Simulation summary

Compound & Symmetry & Theory & Volume of the unit cell [Å³] & Number of atoms in the cell \\
\hline
Y2IrAg & Fm-3m, #225 & DFT (r2SCAN) & 344.0 & 16 \\